DFT results

- Li4(BH4)(NH2)3 (I213): r2SCAN bulk modulus 24 GPa
- monoclinic Ti<sub>5</sub>NbN<sub>6</sub> (C2/m): r2SCAN bulk modulus 301 GPa
- rhombohedral tetraboron carbide: HSEsol bulk modulus 244 GPa [lab value: bulk modulus 255 GPa]
- rhombohedral Cr<sub>2</sub>Rh<sub>2</sub>N (R-3m): r²SCAN+rVV10 bulk modulus 221 GPa